First-principles data

Zn8Ga2Al (C2/m) / r2SCAN / reflectance (λ = 450 nm): 79 % / reflectance (λ = 550 nm): 77 % / reflectance (λ = 633 nm): 79 % / reflectance (λ = 650 nm): 79 %
Nb6WIn (Pm-3) / r2SCAN / reflectance (λ = 450 nm): 60 % / reflectance (λ = 550 nm): 63 % / reflectance (λ = 633 nm): 62 % / reflectance (λ = 650 nm): 63 %
tetragonal zirconia, point defect Cu_i / DD-RSH-CAM (remark: further charges may be stable) / emission bandwidth at 300 K for hole capture by a center of charge +1: 0.75 eV
CsRbCu2F8 (I-4) / r2SCAN / unsigned quadrupole coupling constant (QCC) of Rb: 2.27 MHz / highest-frequency Rb NQR line: 1.13 MHz